Calculated properties

Task: estimate the r²SCAN+D3(BJ) result for a 2D slab of HfSbSe₄ (C2/m, #12) (1 monolayer).
Answer: cleaving energy 0.3 J/m2

Task: estimate the r²SCAN+rVV10 result for a 2D slab of MoTiSe₄ (C2/m, #12) (1 monolayer).
Answer: cleaving energy 0.4 J/m2

Task: estimate the r²SCAN+D3(BJ) result for a sheet of V2MoS6 (C2/m) (2 layers).
Answer: cleaving energy 0.5 J/m2

Task: estimate the r²SCAN+D3(BJ) result for a sheet of Hf2TaS3Se3 (R3) (2 layers).
Answer: cleaving energy 0.4 J/m2

Task: estimate the rVV10 result for a 2D slab of vanadium pentoxide (V₂O₅) (C2/m, #12) (1 monolayer).
Answer: cleaving energy 0.5 J/m2

Task: estimate the r²SCAN+D3(BJ) result for a 2D slab of Zr₃Se₄Te₂ (C2/m, #12) (2L).
Answer: cleaving energy 0.4 J/m2

Q: What does rVV10 give for a 2D slab of GaInSTe (R3m, #160) (3L)?
A: The cleaving energy is 0.4 J/m2.

Task: estimate the PET-OMat-S+D3(BJ) (machine-learned potential) result for a 2D slab of Sn₃Ti₂S₄Se₆ (Cm, #8) (1 monolayer).
Answer: cleaving energy 0.4 J/m2